Simulation summary

We ran r2SCAN with HSE06 band edges on S on F's site in ZnTiF6 (R-3) (remark: further charges may be stable) and found that its photoluminescence linewidth at room temperature for recombination of a valence-band hole with the defect in charge state -1 is 0.74 eV.